* crystalline W3HfN4/a-HfO2 gate stack, with 2 interfacial O atoms per nm²: r2SCAN (remark: a learned potential made the glass) electrode work function (WF) after interface cleavage 5.229 eV, unrelaxed work of adhesion 4.561 J/m2
* largely disordered CdMg on amorphous ZrO2 with 7 O/nm² between them: r2SCAN (remark: a learned potential made the glass) electrode work function (WF) after interface cleavage 4.400 eV
* crystalline Ir3Nb/a-ZrO2 gate stack, with 7 interfacial O atoms per nm²: r2SCAN (remark: a learned potential made the glass) electrode work function (WF) after interface cleavage 5.648 eV, unrelaxed work of adhesion 3.023 J/m2
* HfTa/a-HfO2 gate stack: r2SCAN (remark: a learned potential made the glass) electrode work function (WF) after interface cleavage 3.63 eV, unrelaxed work of adhesion 3.65 J/m2
* crystalline W3Al/a-ZrO2 gate stack, with 2 interfacial O atoms per nm²: r2SCAN (remark: a learned potential made the glass) electrode work function (WF) after interface cleavage 4.926 eV, unrelaxed work of adhesion 3.695 J/m2
* crystalline PtW/a-Al2O3 gate stack, with 2 interfacial O atoms per nm²: r2SCAN (remark: a learned potential made the glass) electrode work function (WF) after interface cleavage 5.469 eV, unrelaxed work of adhesion 2.181 J/m2
* crystalline MoC/a-ZrO2 gate stack, with 4.5 interfacial O atoms per nm²: r2SCAN (remark: a learned potential made the glass) electrode work function (WF) after interface cleavage 5.500 eV
* crystalline TiYC2/a-ZrO2 gate stack: r2SCAN (remark: a learned potential made the glass) electrode work function (WF) after interface cleavage 3.923 eV, unrelaxed work of adhesion 3.740 J/m2